1. La2ZnPdO6 (P21/c), N on O's site, site 4e at 0.26 0.71 0.04: r2SCAN with HSE06 band edges E_ZPL (hole capture, initial charge -1) 2.01 eV, Franck–Condon shift for hole capture at charge -1 0.50 eV, ⟨ħω⟩ (h⁺ capture, initial q = -1) 45 meV, lower bound on the HR factor for hole capture at charge -1 11.1, classical energy barrier for hole capture by multiphonon emission at charge -1 1.14 eV, peak emission energy Eem for hole capture at charge -1 (if radiative) 1.51 eV